When AgPd5La6 in Immm is calculated with r²SCAN, the cell volume (Z = 2) is 602.4 Å³.